DFT results

Compound & Space group & Case & Method & Remark & Result \\
\hline
Ba4CaS5 & R-3m & - & r²SCAN+rVV10 shifted to the HSE06 gap & - & photon energy at which the direct absorption coefficient reaches 1 μm⁻¹ 3.31 eV; calculated excess of the optical onset over the energy gap 0.29 eV; photon energy at which the direct absorption coefficient reaches 10 μm⁻¹ 3.50 eV; 589 nm absorption coefficient due to k-conserving transitions 0.00 per μm; η$_{max}$ of an ideal 0.5 μm thick solar cell (direct transitions only) 2.0 % \\
GeSeS & P21/c & holes & r²SCAN with spin–orbit coupling & - & maximum S²σ/τ at 300 K 26 ×10¹⁰ W/(m K² s); maximum S²σ/τ at 600 K 41 ×10¹⁰ W/(m K² s); maximum S²σ/τ at 900 K 43 ×10¹⁰ W/(m K² s) \\
Ba$_{2}$CuZn & R3m, No. 160 & under 1.5 GPa pressure & GGA-PBEsol & - & lowest ω$_{opt}$(Γ) (< 0 if imaginary) 50.73 cm^-1 \\
CaAl2Si2-type BaMg$_{2}$As$_{2}$ & P$\bar{3}$m1, No. 164 & hole-type charge carriers & HSE06 with spin–orbit coupling & - & thermoelectric power (TEP) at 900 K with doping of 1e+18 per cubic centimetre 664 μV/K; thermoelectric power (TEP) at 900 K with doping of 1e+19 per cubic centimetre 467 μV/K; thermoelectric power (TEP) at 900 K with doping of 1e+20 per cubic centimetre 277 μV/K; thermoelectric power (TEP) at 900 K with doping of 1e+21 per cubic centimetre 130 μV/K \\
LaPt$_{2}$Cu & R$\bar{3}$m, No. 166 & - & r²SCAN & - & Fermi-level density of states 0.43 per eV per atom \\
chi-WCo$_{3}$ & - & (20$\bar{2}$1) slab & r²SCAN & - & WF 4.9 eV \\
As$_{2}$Te$_{3}$(201) with a CsS(011) overlayer & - & - & r²SCAN+rVV10 & - & work of separation 0.202 J m-2; minimum interfacial distance 3.55 Å; interface dipole barrier -1.23 eV \\
Ba2ZnBi2 & Ibam & interstitial H & DD-RSH-CAM & - & charge-state transition level (-/+) referenced to the VBM 0.12 eV; charge-state transition level (-/+) under the CBM 0.46 eV \\
MnIrSi$_{2}$ & Fm$\bar{3}$m, No. 225 & - & r²SCAN & - & cell volume per atom 12 Å^3/atom \\
Na$_{2}$CaVCl$_{6}$ & R3, No. 146 & - & r²SCAN with spin–orbit coupling & - & net spin magnetization 0.14 T \\
hexagonal Ge2Sb2Te5 & P-3m1 & 121Sb Mössbauer spectrum & r²SCAN+rVV10 & - & δ$_{IS}$ (Sb, rel. to InSb) -6.00 mm/s; Sb quadrupole coupling constant -0.25 mm/s; principal EFG component V$_{zz}$ at the Sb site 0.58 ×10²¹ V/m²; (V$_{xx}$ − V$_{yy}$)/V$_{zz}$ at the Sb site 0.00 \\
VPS4 & C2/m & (11-1) surface, ending in S over S, P and V, from the bulk band edges & HSE & - & valence band maximum below the vacuum level 6.7 eV \\
cubic Mn₃AuN & Pm-3m, No. 221 & - & r²SCAN & - & distance between the nearest manganese and nitrogen atoms 2.01 Å; distance between the nearest manganese and gold atoms 2.84 Å \\
Cs$_{2}$ZnGe$_{3}$Se$_{8}$ & P2$_{1}$2$_{1}$2$_{1}$, No. 19 & - & AM05 & it relaxed far from the starting structure & enthalpy of formation -0.6 eV per atom \\
KTlTcF$_{6}$ & P$\bar{3}$1c, No. 163 & - & r²SCAN & - & distance between the nearest technetium and fluorine atoms 1.95 Å; distance between the nearest potassium and fluorine atoms 2.68 Å; distance between the nearest thallium and fluorine atoms 2.77 Å \\
AgNbO3/KNbO3 on SrTiO3(001) & - & - & a dielectric-dependent hybrid with spin–orbit coupling & - & VBO (first layer − the second layer) 0.895 eV; calculated band gap E$_{g}$ of the first layer 2.178 eV; calculated band gap E$_{g}$ of the second layer 2.983 eV \\